First-principles data

r²SCAN+rVV10 and r²SCAN gives HfSe2 [R-3m] a Fröhlich α (electrons) of 1.33, an electron-polaron binding energy E_b of 31 meV, an electron effective mass including polaronic renormalisation of 0.55 mₑ, a Fröhlich polaron coupling constant for holes of 1.18, a hole polaron stabilization energy of 27 meV and a hole polaron effective mass of 0.48 mₑ.

r2SCAN gives Mg₆TiO₈ [Fm-3m] an electric field gradient V_zz at Mg of 0.38 ×10²¹ V/m², an electric field gradient asymmetry η at the magnesium nucleus of 0.20, a magnitude of C_Q(Mg) of 1.84 MHz, a highest nuclear quadrupole resonance frequency of magnesium of 0.547 MHz and an electric field gradient V_zz at Ti of 0.00 ×10²¹ V/m².

PBEsol gives CaLaIn₄ [Imm2] a lowest zone-center optical phonon frequency (negative if imaginary) of 35.80 cm⁻¹.

HSE06 gives Pd substituting for Al in Pt3Al [I4/mcm] (1 in 8) a substitution energy of 3.97 eV.

r²SCAN+rVV10 predicts that KNaAuSb [Amm2] has a ΔE_f of -0.51 eV atom⁻¹.

r2SCAN gives Ba₃Zn₂Ga₉ [Immm] a ρλ along the worst axis of 30.0 ×10⁻¹⁶ Ω m².

r²SCAN+U predicts that Lu2Mn2O7 [Fd-3m] (at 300 K) has a percentage ratio of third-order to harmonic forces under classical thermal sampling of 13, a four-phonon scattering as a percentage of all scattering of heat-carrying phonons of 17 and a percentage contribution of tunneling to thermal conductivity of 13.

r2SCAN predicts that the (1 1 1) surface plane of Ti₃CO₂ [Fddd] (terminated by TiO over O) has a mean tensile surface stress (τ_11 + τ_22)/2 of 0.2 N/m.